According to PBEsol, rhombohedral In₃Pt₃PdMg [R-3m] has a conventional cell volume (hexagonal axes) of 405.8 Å³ and a number of formula units Z of 3. At the MS2 level, hausmannite (manganomanganic oxide) shows a conventional cell volume of 310.2 Å³ and a number of formula units Z of 4. At the HSE06 level, tetragonal Pd₁₂MnHf₃ [P4/mmm] shows a conventional cell volume (Z = 1) of 250.7 Å³. According to PET-OMat-S (machine-learned potential), MgInAsSe [R3m] has a conventional cell volume (hexagonal axes, 12 atoms) of 342.7 Å³.